Simulation summary

| Formula | Space group | Method | First phonon bandgap edge ratio f_upper/f_lower from r2SCAN (1 when no gap exists) | Zero-point energy EZP from r2SCAN phonons [meV atom⁻¹] | r²SCAN-calculated S_vib at 298 K [J/(mol K)] |
|---|---|---|---|---|---|
| Ta3Re2B2 | Cmmm | r²SCAN, harmonic | 2.20 | 53.7 | 172.2 |